Computed values

| compound | space group | method | remark | result |
|---|---|---|---|---|
| ReMoO6 | P6/mmm | r²SCAN | - | conventional cell volume 351.4 Å³; number of formula units Z 3 |
| In5Sr | P6/mmm | GGA-PBEsol | - | unit cell volume (6 atoms) 160.1 Å³ |
| Al2Nb | P6/mmm | vdW-DF-cx | - | unit-cell volume 48.93 Å³; number of formula units Z 1 |
| ilmenite-type LiAsO3 | R-3 | GGA-PBEsol | - | volume of the unit cell (hexagonal axes) 289.3 Å³; number of formula units Z 6 |
| F12KLaPb4 | C2/m | r²SCAN | - | unit cell volume 624.2 Å³; number of atoms in the cell 36; volume per atom 17.34 Å³ |
| Bi2Cs3Rb3 | P3m1 | GGA-PBEsol | - | unit cell volume 421.3 Å³; number of formula units Z 1 |
| CsVMoCl6 | P3m1 | r2SCAN+U | - | unit-cell volume (9 atoms) 285.2 Å³ |
| HfTaTi4 | C2/m | r²SCAN | - | unit cell volume (12 atoms) 217.4 Å³ |
| Cs3S3Sb | R3m | r2SCAN+D4 | - | volume of the unit cell (hexagonal axes, 21 atoms) 780.5 Å³ |
| Al8C3Ge3 | Cm | LDA | - | unit-cell volume (Z = 2) 432.4 Å³ |
| AsI6K2Tl | R3 | SevenNet-l3i5 (machine-learned potential) | - | cell volume (hexagonal axes) 1456 Å³; number of formula units Z 3 |
| Al3GaO4 | P1 | GGA-PBEsol | - | cell volume V (8 atoms) 119.0 Å³; volume per atom 14.87 Å³ |
| CdCl | Immm | r2SCAN+rVV10 | - | unit cell volume 223.4 Å³; number of atoms in the cell 8 |
| RuZn6 | Fm-3m | PET-MAD-S 1.6 (machine-learned potential) | - | cell volume (28 atoms) 416.8 Å³; volume per atom 14.89 Å³ |
| Al6BaCu | P4/mmm | GGA-PBEsol | - | unit cell volume (Z = 1) 159.4 Å³ |
| Ba2Ga3Zn5 | Amm2 | r²SCAN | - | cell volume 438.0 Å³; number of formula units Z 2 |
| GaMn6Sn5Zr | P-6m2 | r²SCAN | - | volume of the unit cell 240.5 Å³; number of atoms in the cell 13 |
| Ge3PbSi2 | P3m1 | GGA-PBE | - | unit cell volume (6 atoms) 152.5 Å³ |
| Ir2Ru | P-3m1 | PET-OMat-S (machine-learned potential) | - | unit cell volume (3 atoms) 42.79 Å³ |
| Se4Sr5Te | I4/mmm | r²SCAN | - | unit-cell volume 647.2 Å³; number of atoms in the cell 20; volume per atom 32.36 Å³ |
| AsGa2InP2 | I-4m2 | GGA-PBE | - | unit cell volume 283.4 Å³; number of formula units Z 2 |
| Cl3CsNaRb | P21/m | r2SCAN+rVV10 | - | cell volume V 390.1 Å³; number of atoms in the cell 12 |
| B4Mn2V | Immm | r²SCAN | - | unit-cell volume (Z = 2) 114.1 Å³ |
| AsGaO4 | C2/m | CHGNet 0.3.0+D3(BJ) (machine-learned potential) | doubtful: it relaxed to a cell whose proportions differ from the given one's by over 8% | unit cell volume 272.5 Å³; number of formula units Z 4; volume per atom 11.35 Å³ |
| CaMgO8Y4 | Amm2 | r²SCAN | - | volume of the unit cell (Z = 2) 382.3 Å³ |
| AlB2N3 | I-4m2 | GGA-PBE | - | unit cell volume (12 atoms) 88.69 Å³ |
| Al13Co2Ge | Amm2 | GGA-PBE | - | conventional cell volume 497.0 Å³; number of atoms in the cell 32 |
| CoSiW | F-43m | r²SCAN | - | cell volume (12 atoms) 168.2 Å³ |
| GePtSm | Pnma | GGA-PBE | - | cell volume 246.0 Å³; number of formula units Z 4 |
| TaMo | P4/nmm | PET-OMAD-S (machine-learned potential) | - | volume of the unit cell 65.60 Å³; number of atoms in the cell 4 |
| Rb2PbCl4 | C2/m | r²SCAN | - | unit cell volume (14 atoms) 453.7 Å³ |
| SiO2 | I-43m | GGA-PBE | - | cell volume 698.4 Å³; number of formula units Z 12 |